DFT results

We ran r2SCAN on a neutral Sc vacancy in Sc9Co3Sn4 (Pm-3m) (Sc-rich) and found that its E_form is -0.09 eV.
When orthorhombic BaS₃(010) (P2₁2₁2) (a half layer of S termination above S, from the bulk band edges) is calculated with HSE06, the valence band maximum below the vacuum level is 6.26 eV.
When tetragonal MgPd₉Cu₂ (P4/mmm) is calculated with r2SCAN, the imaginary part of the dielectric constant due to interband transitions at 0.5 eV is 94, the imaginary part of the dielectric constant due to interband transitions at 0.75 eV is 53, the imaginary part of the dielectric constant due to interband transitions at 1 eV is 33, the imaginary part of the dielectric constant due to interband transitions at 1.25 eV is 26, the imaginary part of the dielectric constant due to interband transitions at 1.5 eV is 23 and the imaginary part of the dielectric constant due to interband transitions at 2 eV is 17.
We ran r2SCAN on orthorhombic La₂TiS₅ (Pnma) and found that its K0 is 88 GPa.
We ran r2SCAN on MgZr2Ta (Cmmm) (remark: elastically unstable) and found that its stiffness coefficient c11 is 94.3 GPa, its stiffness coefficient c12 is 71.6 GPa, its stiffness coefficient c13 is 64.2 GPa, its stiffness coefficient c22 is 150 GPa, its stiffness coefficient c23 is 39.5 GPa and its stiffness coefficient c33 is 158 GPa.
When orthorhombic Mg₂MnO₄ (Cmmm) is calculated with r²SCAN+U (remark: without LO-TO splitting), the top zone-centre optical mode is 624 cm⁻¹.
When trigonal SrMg₂Sb₂ (101̄1) on top of tetragonal SnO₂ (101), lattice match 2 is calculated with r²SCAN+rVV10 with HSE06 band edges, the valence band step from SnO₂ to SrMg₂Sb₂ is 3.00 eV and the conduction band step from SnO₂ to SrMg₂Sb₂ is 1.44 eV.
When ZrCuSiAs-type LaMnAsO (P4/nmm) is calculated with r2SCAN, the stiffness coefficient c11 is 158 GPa, the stiffness coefficient c12 is 37.7 GPa, the stiffness coefficient c13 is 46.5 GPa, the stiffness coefficient c33 is 96.8 GPa, the stiffness coefficient c44 is 36.3 GPa and the stiffness coefficient c66 is 54.7 GPa.
When RbYTe2 (P63/mmc) is calculated with r²SCAN+rVV10, the κph,a (300 K, r2SCAN BTE) is 3.10 W/m·K, the κL along b at 300 K (r2SCAN, phonon BTE) is 3.10 W/m·K, the lattice thermal conductivity along [001] at 300 K obtained by solving the BTE with r2SCAN force constants is 1.97 W/m·K, the phonon mean free path at which the normalized cumulative κL reaches 0.5 (BTE with r2SCAN, T = 300 K) is 15.7 nm, the Tr(κL)/3 of the isotopically pure material at 300 K (BTE, r2SCAN functional) is 2.76 W/m·K and the relative weight of four-phonon processes in the scattering of heat-conducting phonons at 300 K (r2SCAN Boltzmann transport) is 10.4 %.
When triclinic C₁₆H₂₄CoN₆O₁₂ (P1̄) is calculated with r²SCAN+rVV10, the distance between the nearest hydrogen and oxygen atoms is 0.98 Å, the distance between the nearest nitrogen and hydrogen atoms is 1.03 Å, the distance between the nearest hydrogen and carbon atoms is 1.08 Å, the distance between the nearest carbon and oxygen atoms is 1.24 Å, the distance between the nearest nitrogen and carbon atoms is 1.32 Å and the distance between the nearest cobalt and oxygen atoms is 2.06 Å.
When orthorhombic Li₂CuTaS₄ (Pmn2₁) is calculated with r2SCAN, the spin-orbit-corrected cohesive energy E_coh is 4.41 eV/atom.
When orthorhombic HfFeZn₂ (Cmcm) is calculated with r2SCAN, the Vzz(Zn) is 3.26 ×10²¹ V/m², the electric field gradient asymmetry η at the zinc nucleus is 0.15, the unsigned quadrupole coupling constant (QCC) of Zn is 9.61 MHz and the highest ν_NQR(Zn) is 2.87 MHz.
We ran WC on NbSb (P213) and found that its V/N is 19.6 Å3/atom.
We ran r2SCAN on rhombohedral Cd₄ZnSTe₄ (R3m) ((112̄0) biaxial strain, ε = -0.5%) and found that its frequency of the lowest Γ-point optical mode (negative values denote imaginary frequencies) is 21.66 cm⁻¹.
We ran r2SCAN on tetragonal KBiCu₂F₈ (I422) and found that its ΔE_hull is 15 meV per atom, its cohesive energy is 3.81 eV/atom, its mass per unit volume is 5.15 g/cm3 and its E_form (SOC) is -2.260 eV/atom.
When orthorhombic ordered Ba₀.₅Sr₀.₅Ag₂ (Immm) is calculated with HSE06, the frequency of the lowest Γ-point optical mode (negative values denote imaginary frequencies) is 14.49 cm⁻¹.